First-principles data

compound & space group & functional & result \\
\hline
T2-Ta$_5$B$_2$Si & - & r²SCAN & cell volume V 447.3 Å³; number of formula units Z 4 \\
CuSi$_{15}$N$_{32}$ & R$\bar{3}$ & PBE0 & cell volume V (hexagonal axes) 1045 Å³; number of atoms in the cell 144 \\